First-principles data

LuIn2BiTe4 (P2/m); DFT (r2SCAN); ⟨dNN⟩ (Lu site, 6-fold coordination) 3.067 angstrom